Computed values

ordered YIn₂.₅Ga₀.₅ [Pbam]
functional: r²SCAN
Fermi-level DOS projected onto Y 4d orbitals (per eV per Y atom): 0.57
Fermi-level DOS projected onto In 5s orbitals (per eV per In atom): 0.12
Fermi-level DOS projected onto In 5p orbitals (per eV per In atom): 0.27
Fermi-level DOS projected onto Ga 4s orbitals (per eV per Ga atom): 0.13
Fermi-level DOS projected onto Ga 4p orbitals (per eV per Ga atom): 0.29

AlPtCe [Pnma]
functional: r²SCAN
Fermi-level DOS projected onto Ce 5d orbitals (per eV per Ce atom): 0.54
Fermi-level DOS projected onto Ce 4f orbitals (per eV per Ce atom): 1.62
Fermi-level DOS projected onto Pt 5d orbitals (per eV per Pt atom): 0.11
Fermi-level DOS projected onto Al 3p orbitals (per eV per Al atom): 0.34